Na2S3Si (P2_1/c, No. 14) by r2SCAN → electron density-of-states effective mass 2.1 m0, CB effective density of states at room temperature 7.5e+19 cm^-3, energy difference between the first and second conduction bands 0.00 eV, hole mass 2.9 m0, density of states effective mass of holes 5.8 m0, Nv at room temperature 3.5e+20 cm^-3
ordered Hg0.5Zn0.5S (R3m, No. 160) by r2SCAN → electron density-of-states effective mass 0.11 m0, CB effective density of states at room temperature 9.1e+17 cm^-3, energy difference between the first and second conduction bands 2.03 eV, hole mass 0.71 m0, density of states effective mass of holes 1.6 m0, Nv at room temperature 5.3e+19 cm^-3
Sr2MgHfS5 (Cmc21) by r2SCAN → electron density-of-states effective mass 1.0 m0, CB effective density of states at room temperature 2.6e+19 cm^-3, energy difference between the first and second conduction bands 0.15 eV, hole mass 0.93 m0, density of states effective mass of holes 1.1 m0, Nv at room temperature 2.7e+19 cm^-3
AcS3Sb (P2_1/m, No. 11) by r2SCAN+rVV10 → electron density-of-states effective mass 0.55 m0, CB effective density of states at room temperature 1e+19 cm^-3, energy difference between the first and second conduction bands 0.34 eV, hole mass 0.91 m0, density of states effective mass of holes 1.9 m0, Nv at room temperature 6.8e+19 cm^-3
Cs(NH3)NH2 (Pnma) by r2SCAN → electron density-of-states effective mass 0.42 m0, CB effective density of states at room temperature 6.8e+18 cm^-3, energy difference between the first and second conduction bands 0.89 eV, hole mass 8.0 m0, density of states effective mass of holes 14 m0, Nv at room temperature 1.3e+21 cm^-3
post-perovskite sodium magnesium fluoride by r2SCAN → electron density-of-states effective mass 0.55 m0, CB effective density of states at room temperature 1e+19 cm^-3, energy difference between the first and second conduction bands 2.95 eV, hole mass 5.1 m0, density of states effective mass of holes 7.2 m0, Nv at room temperature 4.8e+20 cm^-3
F9Fe3Tl (Amm2, No. 38) by r2SCAN+U → electron density-of-states effective mass 31 m0, CB effective density of states at room temperature 4.4e+21 cm^-3, energy difference from the first conduction band to the next with the same spin 0.00 eV, density of states effective mass of holes 33 m0, Nv at room temperature 4.8e+21 cm^-3, energy separation to the next valence band of the same spin 2.02 eV
C6H5BF2O2 (P2_1/c, No. 14) by r2SCAN+rVV10 → electron density-of-states effective mass 4.9 m0, CB effective density of states at room temperature 2.7e+20 cm^-3, energy difference between the first and second conduction bands 0.00 eV, hole mass 4.1 m0, density of states effective mass of holes 6.3 m0, Nv at room temperature 4e+20 cm^-3
SnS2 (Fd-3m) by r2SCAN → electron density-of-states effective mass 0.96 m0, CB effective density of states at room temperature 2.3e+19 cm^-3, energy difference between the first and second conduction bands 0.00 eV, hole mass 1.0 m0, density of states effective mass of holes 8.9 m0, Nv at room temperature 6.6e+20 cm^-3
Ca2O4Zr (Pbam, No. 55) by r2SCAN → electron density-of-states effective mass 1.1 m0, CB effective density of states at room temperature 3.1e+19 cm^-3, energy difference between the first and second conduction bands 0.07 eV, hole mass 3.1 m0, density of states effective mass of holes 5.3 m0, Nv at room temperature 3.1e+20 cm^-3
FLu3O12Se4 (P6_3, No. 173) by r2SCAN → electron density-of-states effective mass 7.1 m0, CB effective density of states at room temperature 4.7e+20 cm^-3, energy difference between the first and second conduction bands 0.00 eV, hole mass 7.8 m0, density of states effective mass of holes 8.2 m0, Nv at room temperature 5.9e+20 cm^-3
H2SeO4 (P212121) by r2SCAN+rVV10 → electron density-of-states effective mass 0.62 m0, CB effective density of states at room temperature 1.2e+19 cm^-3, energy difference between the first and second conduction bands 1.13 eV, hole mass 7.2 m0, density of states effective mass of holes 11 m0, Nv at room temperature 8.8e+20 cm^-3
β-arsenic telluride by r2SCAN+rVV10 → electron density-of-states effective mass 0.26 m0, CB effective density of states at room temperature 3.4e+18 cm^-3, energy difference between the first and second conduction bands 0.29 eV, hole mass 0.25 m0, density of states effective mass of holes 1.0 m0, Nv at room temperature 2.5e+19 cm^-3 [measured: As2Te3 (monoclinic, P21/c): hole mass = 0.5 m_e (density-of-states)]
BaGa2Se4 (I422) by r2SCAN+rVV10 → electron density-of-states effective mass 0.36 m0, CB effective density of states at room temperature 5.4e+18 cm^-3, energy difference between the first and second conduction bands 1.76 eV, hole mass 0.99 m0, density of states effective mass of holes 3.4 m0, Nv at room temperature 1.6e+20 cm^-3
C12H22CoO6 (P-1, No. 2) by r2SCAN+rVV10 → electron density-of-states effective mass 14 m0, CB effective density of states at room temperature 1.3e+21 cm^-3, energy difference from the first conduction band to the next with the same spin 0.23 eV, separation between the spin-up and spin-down conduction band minima 0.28 eV, density of states effective mass of holes 13 m0, Nv at room temperature 1.1e+21 cm^-3
Cs2TlScBr6 (R-3) by r2SCAN+rVV10 → electron density-of-states effective mass 4.9 m0, CB effective density of states at room temperature 2.7e+20 cm^-3, energy difference between the first and second conduction bands 0.02 eV, hole mass 1.5 m0, density of states effective mass of holes 2.7 m0, Nv at room temperature 1.1e+20 cm^-3
O3RaZn2 (I4/mmm, No. 139) by r2SCAN → electron density-of-states effective mass 0.23 m0, CB effective density of states at room temperature 2.7e+18 cm^-3, energy difference between the first and second conduction bands 2.39 eV, hole mass 1.1 m0, density of states effective mass of holes 6.5 m0, Nv at room temperature 4.2e+20 cm^-3
CaCuLaS2Te (Cmcm, No. 63) by r2SCAN+rVV10 → electron density-of-states effective mass 1.2 m0, CB effective density of states at room temperature 3.3e+19 cm^-3, energy difference between the first and second conduction bands 0.25 eV, hole mass 0.60 m0, density of states effective mass of holes 1.2 m0, Nv at room temperature 3.3e+19 cm^-3
FeIn2Te4 (I-42m, No. 121) by r2SCAN+rVV10 → electron density-of-states effective mass 0.35 m0, CB effective density of states at room temperature 5.2e+18 cm^-3, energy difference from the first conduction band to the next with the same spin 0.58 eV, hole mass 2.9 m0, density of states effective mass of holes 4.1 m0, Nv at room temperature 2.1e+20 cm^-3
AgBr2Cl2Tl2 (Pmm2, No. 25) by r2SCAN+rVV10 → electron density-of-states effective mass 9.8 m0, CB effective density of states at room temperature 7.7e+20 cm^-3, energy difference from the first conduction band to the next with the same spin 2.87 eV, hole mass 0.54 m0, density of states effective mass of holes 0.51 m0, Nv at room temperature 9.2e+18 cm^-3
NNa5O4W (Cmc2_1, No. 36) by r2SCAN → electron density-of-states effective mass 2.6 m0, CB effective density of states at room temperature 1e+20 cm^-3, energy difference between the first and second conduction bands 0.07 eV, hole mass 14 m0, density of states effective mass of holes 13 m0, Nv at room temperature 1.2e+21 cm^-3
AsInSe3 (C2/m, No. 12) by r2SCAN+rVV10 → electron density-of-states effective mass 0.64 m0, CB effective density of states at room temperature 1.3e+19 cm^-3, energy difference between the first and second conduction bands 0.46 eV, hole mass 0.68 m0, density of states effective mass of holes 3.6 m0, Nv at room temperature 1.7e+20 cm^-3
NaO14Sb2Sm3Ti2 (C2/m, No. 12) by r2SCAN → electron density-of-states effective mass 1.8 m0, CB effective density of states at room temperature 6.2e+19 cm^-3, energy difference between the first and second conduction bands 0.25 eV, hole mass 1.6 m0, density of states effective mass of holes 3.9 m0, Nv at room temperature 1.9e+20 cm^-3
Ag2CaO12P4 (P4/nbm, No. 125) by r2SCAN → electron density-of-states effective mass 0.50 m0, CB effective density of states at room temperature 8.8e+18 cm^-3, energy difference between the first and second conduction bands 1.40 eV, hole mass 3.5 m0, density of states effective mass of holes 5.3 m0, Nv at room temperature 3.1e+20 cm^-3